DFT results

1. fcc iridium: optB88-vdW DOS near E_F (about ±0.2 eV) 0.959 states/eV per atom, avg. Fermi velocity v_F 7.639 10⁵ m/s
2. Cu2BeSiTe4 [I-42m]: r²SCAN+rVV10 theoretical density 5.65 g/cm3, formation energy with respect to competing phases 31 meV/atom, cohesive energy 3.54 eV/atom
3. NaScW2O8 [P2]: DFT-r2SCAN formation energy per atom -2.68 eV/atom
4. Ti2In12N [P-3m1]: r²SCAN+rVV10 current spin polarisation (positive for majority spin) 0.0 %, √⟨v_F²⟩ 7.81 10⁵ m/s, minimum plasma energy ħω_p over all directions 3.05 eV, ρλ 12.6 10⁻¹⁶ Ω m², ρλ along the best axis 9.6 10⁻¹⁶ Ω m², ρ × λ (worst-case axis) 33.8 10⁻¹⁶ Ω m²